Simulation summary

compound  space group  system  functional  remark  result  measured
melt-quenched amorphous GeAsSe (atomic ratio Ge:As:Se = 42:28:30)  -  -  r2SCAN+rVV10  a learned potential made the glass  vibrational entropy at 300 K 4.55 k_B per atom; ZPE 28.6 meV per atom  -
trigonal Zn2Ti  P-3m1  lattice fixed to that of ScZn2  PBEsol+DMFT  -  electronic specific-heat coefficient γ 7.719 mJ/(mol K²)  -
orthorhombic Ga4NiSr  Cmcm  -  DFT (r2SCAN)  -  energy above the hull (EAH) 99 meV per atom; E_coh 3.37 eV atom⁻¹; DOS at E_F 0.32 per eV per atom; bare electronic specific heat coefficient γ 4.56 mJ/(mol K²); mass density 6.39 g/cm³  -
monoclinic NiLa4Ge2  P21/m  -  DFT (r2SCAN)  -  energy above the hull (EAH) 89 meV per atom; E_coh 4.66 eV atom⁻¹; DOS at E_F 0.47 per eV per atom; bare electronic specific heat coefficient γ 7.77 mJ/(mol K²); mass density 6.40 g/cm³  -
tetragonal ZnIr3W2  P4/mmm  -  DFT (r2SCAN)  -  energy above the hull (EAH) 3 meV per atom; E_coh 6.78 eV atom⁻¹; DOS at E_F 0.42 per eV per atom; bare electronic specific heat coefficient γ 5.88 mJ/(mol K²); mass density 19.29 g/cm³; ΔE_f with SOC -0.306 eV atom⁻¹  -
monoclinic FeSi  P21/c  double counting: fixed, bands: pbesol, kelvin: 600  PBEsol+DMFT at 600 K with a fixed double counting, paramagnetic  -  DMFT bandgap E_g in the PM phase 0.0 eV; mass enhancement m*/m from DFT+DMFT 1.60; DMFT Sommerfeld coefficient per mole of formula units 10.2 mJ/(mol K²); largest screened local moment along one axis from paramagnetic DMFT 0.40 Bohr magnetons; maximum DMFT instantaneous local moment √⟨m_z²⟩ 1.68 Bohr magnetons  FeSi (cubic, P213): Sommerfeld coefficient = 5.1 mJ/(mol K²) (linear term below 0.1 K, from defect-induced carriers); FeSi (ε, B20, P213): band gap = 0.06 eV
YbTaO4  P2/c  -  DFT (r2SCAN)  -  phonon contribution to the entropy (T = 50 K) 9.0 J/(mol K); phonon contribution to the entropy (T = 100 K) 32.4 J/(mol K); phonon contribution to the entropy (T = 200 K) 80.4 J/(mol K); phonon contribution to the entropy (T = 298 K) 121.8 J/(mol K); phonon contribution to the entropy (T = 600 K) 211.2 J/(mol K); phonon contribution to the entropy (T = 1000 K) 283.8 J/(mol K)  -
orthorhombic FeGeS2  C222  -  PET-OMat, harmonic, at constant volume, on a structure that the potential relaxed and DFT didn't  -  MLIP harmonic C_V(298 K) 91.6 J/(mol K)  -